Calculated properties

[r2SCAN+U] FeO [C2/c]: linear thermal expansion coefficient α_a at 300 K = 14.0 ppm/°C, axial thermal expansivity (1/b)(db/dT) at 300 K = 8.2 ppm/°C, linear thermal expansion coefficient along the c axis at 300 K = 12.9 ppm/°C; vs lab value: FeO (Fm-3m): linear thermal expansion coefficient = 12.2 10⁻⁶/K (mean)
[r²SCAN] LaRu2Ge2 [I4/mmm]: linear thermal expansion coefficient α_a at 300 K = 5.9 ppm/°C, axial thermal expansivity (1/b)(db/dT) at 300 K = 5.9 ppm/°C, linear thermal expansion coefficient along the c axis at 300 K = 12.9 ppm/°C
[r²SCAN] argutite (GeO2): linear thermal expansion coefficient α_a at 300 K = 6.9 ppm/°C, axial thermal expansivity (1/b)(db/dT) at 300 K = 6.9 ppm/°C, linear thermal expansion coefficient along the c axis at 300 K = 2.2 ppm/°C; vs lab value: linear thermal expansion coefficient = 6.1 10⁻⁶/K (rutile, in the basal plane, 298 K), linear thermal expansion coefficient = 1.61 10⁻⁶/K (tetragonal, along c, 300 K)
[r²SCAN] CrB-type VB [Cmcm]: linear thermal expansion coefficient α_a at 300 K = 5.8 ppm/°C, axial thermal expansivity (1/b)(db/dT) at 300 K = 5.1 ppm/°C, linear thermal expansion coefficient along the c axis at 300 K = 4.5 ppm/°C
[r²SCAN] hexagonal Mn3Sn [P63/mmc]: linear thermal expansion coefficient α_a at 300 K = 17.6 ppm/°C, axial thermal expansivity (1/b)(db/dT) at 300 K = 17.6 ppm/°C, linear thermal expansion coefficient along the c axis at 300 K = 14.2 ppm/°C